Calculated properties

FePd2Au [P4/mmm] by r2SCAN + spin-orbit coupling → magnetic anisotropy constant K 0.76 MJ/m³, E_MAE 0.29 meV per magnetic atom